HSE06 gives ordered Cs0.5Na0.5SrCl3 (R3, rhombohedral) a computed Eg^dir of 6.47 eV and a computed SOC-corrected band gap of 6.41 eV.